First-principles data

In<sub>4</sub>CdP<sub>4</sub>Se [R3m] was studied in HSE, where its unit cell volume (hexagonal axes) equals 788.4 Å³ and its number of formula units Z equals 3.